rhombohedral Sn3Ta4O13 [R3] by r2SCAN meta-GGA => magnetic moment 0.00 μB per formula unit
triclinic AgIrO3 [P-1] by r2SCAN meta-GGA => magnetic moment 0.00 μB per formula unit
tetragonal CoCu3Al4 [P4/mmm] by r2SCAN meta-GGA => magnetic moment 0.00 μB per formula unit
rhombohedral Cu3Cr3S4I4 [R3m] by r2SCAN meta-GGA (remark: the magnetic order is undecided) => magnetic moment 9.00 μB per formula unit